{"formula": "EuZn2Sb2", "sg": "P-3m1, no. 164", "xc": "r²SCAN+rVV10", "σ_abs/V for a small spherical nanoparticle in water at λ = 400–700 nm [μm²/μm³]": 6.9, "σ_abs/V for a small spherical nanoparticle in water at λ = 700–1350 nm [μm²/μm³]": 2.2}
{"formula": "La3Cu3As4", "sg": "I-43d, no. 220", "xc": "r²SCAN shifted to the HSE06 gap", "long-wavelength index of refraction": 4.08, "electronic dielectric constant": 16.7, "refractive index at 589 nm": 4.90, "absorption threshold for vertical transitions at α = 1 μm⁻¹ [eV]": 1.11, "calculated E_onset − Eg [eV]": 0.20, "absorption threshold for vertical transitions at α = 10 μm⁻¹ [eV]": 1.61}
{"formula": "BiGeTe", "sg": "P-3m1", "xc": "vdW-DF3-opt2", "ΔEf [eV atom⁻¹]": -0.01}
{"formula": "Cu2WSe4", "sg": "I-42m, no. 121", "xc": "r²SCAN and r²SCAN+rVV10", "static dielectric constant κ": 7.6}
{"formula": "SrMg2AuGa", "sg": "I4mm, no. 107", "xc": "r2SCAN", "unscreened Drude plasma frequency ħω_p [eV]": 5.70, "minimum unscreened plasma energy over polarizations [eV]": 5.51, "lowest plasmon excitation energy [eV]": 10.99, "plasmonic quality factor −ε1/ε2 at 633 nm": 0.79, "solar absorptivity of the opaque material [%]": 30, "fraction of daylight transmitted by a 10-nm-thick film [%]": 32}
{"formula": "zircon-type SmAsO4", "xc": "r2SCAN", "static dielectric constant κ": 9.1}
{"formula": "BiMg2O2(PO4)", "sg": "Pnma", "case": "Li on Mg's site, site 4c at 0.41 0.25 0.8", "xc": "r²SCAN with HSE06 band edges", "remark": "further charges may be stable", "300 K emission peak width (FWHM) for capture of a CBM electron by the 0 charge state [eV]": 0.64}
{"formula": "Lu3Mn3Ga2Si", "sg": "P-62m, no. 189", "xc": "r2SCAN", "K0 [GPa]": 82}